HSE06, on the structure from r2SCANh predicts that cubic Ru$_{2}$SiO$_{4}$ in No. 227 has an electronic permittivity in HSE06 of 5.23.